Computed values

crystal	symmetry	functional	unit cell volume (14 atoms) [Å³]	volume per atom [Å³]
BaCuTaSe4	No. 11	r2SCAN+rVV10	384.4	27.46